crystal, symmetry, functional, result
Sr2CoRuO6, C2/m, r2SCAN, average on-site plus induced spin moment μs per Co 3.71 μ_B; average on-site plus induced spin moment μs per Ru 2.69 μ_B
Ta2Pt2S6TeSe, Cm, r2SCAN, formation energy per atom -0.67 eV/atom
TiTaSn, I4/mmm, r2SCAN, dip position in the reflection spectrum 440 nm; reflectance at the dip 42 %
Co3Pt, I4/mmm, r2SCAN, L* 83; a* (CIELAB colour) 2; CIE b* 0.00; chroma in the CIE L*a*b* colour space 2